DFT results

According to PET-MAD-S 1.6 (machine-learned potential), MoP (space group #62) has a unit cell volume of 115.9 Å³ and a number of formula units Z of 4.
At the PBEsol level, ilmenite-type TiCoO3 shows a volume of the conventional unit cell (hexagonal axes) of 297.6 Å³ and a number of atoms in the cell of 30.
At the PBE+D3(BJ) level, PtSSe (space group #1) shows a unit cell volume (Z = 4) of 224.0 Å³.
At the r²SCAN level, Fe4Ti3Sb3 (space group #156) shows a cell volume V (Z = 1) of 160.1 Å³.
At the r²SCAN level, ScErO2 (space group #166) shows a unit cell volume (hexagonal axes) of 198.8 Å³ and a number of formula units Z of 3.
According to r²SCAN, CrPbF6 (space group #148) (remark: doubtful: the cell isn't fully relaxed) has a unit cell volume (hexagonal axes) of 350.0 Å³ and a number of atoms in the cell of 24.
According to WC, NbSnSr2O6 (space group #123) has a unit-cell volume of 136.6 Å³, a number of atoms in the cell of 10 and a volume per atom of 13.66 Å³.
According to r²SCAN+rVV10, (NH4)2Zn(H2P2O7)2·2H2O (space group P-1) has a volume of the conventional unit cell of 354.1 Å³ and a number of formula units Z of 1.
According to HSE06, Ga4YSr (space group #119) has a unit-cell volume of 276.6 Å³ and a number of formula units Z of 2.
According to r²SCAN, Pt2Hf3C2 (space group #166) has a conventional cell volume (hexagonal axes, Z = 3) of 314.6 Å³.
At the r²SCAN level, SnTi3C (space group #221) shows a volume of the conventional unit cell (Z = 1) of 75.67 Å³.
According to PET-OMAD-S (machine-learned potential), Zn2Ca2SiGe (space group #187) has a unit cell volume of 123.9 Å³ and a number of atoms in the cell of 6.
At the vdW-DF-cx level, Au5Pt4 (space group #139) shows a volume of the unit cell (18 atoms) of 291.4 Å³.
At the r²SCAN level, NiCa2As2 (space group #36) shows a unit-cell volume (Z = 4) of 451.4 Å³.
According to r²SCAN+U, FeOF (space group #31) has a conventional cell volume (Z = 2) of 66.30 Å³ and a volume per atom of 11.05 Å³.
At the r²SCAN level, Mn9Ge (space group #83) shows a volume of the conventional unit cell (Z = 1) of 143.0 Å³ and a volume per atom of 14.30 Å³.
At the PET-OMat-S (machine-learned potential) level, Cu2NiCo (space group #12) shows a unit cell volume (16 atoms) of 181.5 Å³.
According to PBEsol, Cd2Zn2SeS2Te (space group #8) has a volume of the conventional unit cell of 397.0 Å³ and a number of formula units Z of 2.
According to PBEsol, Mg2Sn2P3Sb (space group C2) has a unit cell volume of 429.6 Å³ and a number of atoms in the cell of 16.
At the r²SCAN level, AgGa6Al3 (space group Cmc21) shows a volume of the unit cell (Z = 4) of 753.2 Å³.
At the SevenNet-0 (machine-learned potential) level, ZrNbSi2O8 (space group #119) shows a unit cell volume of 267.0 Å³ and a number of atoms in the cell of 24.
At the SG4 level, Al6N3PAs2 (space group #157) shows a unit cell volume of 185.2 Å³, a number of atoms in the cell of 12 and a volume per atom of 15.44 Å³.
According to r²SCAN+U, V2CoO6 (space group #12) has a volume of the conventional unit cell of 919.4 Å³, a number of formula units Z of 4 and a volume per atom of 25.54 Å³.
According to r²SCAN, Sc5Te (space group #123) has a volume of the conventional unit cell of 143.9 Å³ and a number of formula units Z of 1.